When Nb0.43Ta0.3Ti0.27Ox glass is calculated with r²SCAN+rVV10 (remark: a learned potential made the glass; this method failed its lab check; its conductivities tend to be low), the Allen-Feldman thermal conductivity (100 K) is 0.387 W/(m K), the Allen-Feldman thermal conductivity (150 K) is 0.531 W/(m K), the Allen-Feldman thermal conductivity (200 K) is 0.634 W/(m K), the Allen-Feldman thermal conductivity (250 K) is 0.708 W/(m K), the Allen-Feldman thermal conductivity (400 K) is 0.834 W/(m K) and the Allen-Feldman thermal conductivity (500 K) is 0.875 W/(m K).
When Si0.813N0.187:H glass (9 at.% H, 2.413 g/cm3) is calculated with r²SCAN+rVV10 (remark: a learned potential made the glass; this method failed its lab check; its conductivities tend to be low), the Allen-Feldman thermal conductivity (600 K) is 0.788 W/(m K).
When amorphous Si89N11 at 2.247 g/cm³ is calculated with r²SCAN+rVV10 (remark: a learned potential made the glass; this method failed its lab check; its conductivities tend to be low), the Allen-Feldman thermal conductivity (600 K) is 0.789 W/(m K).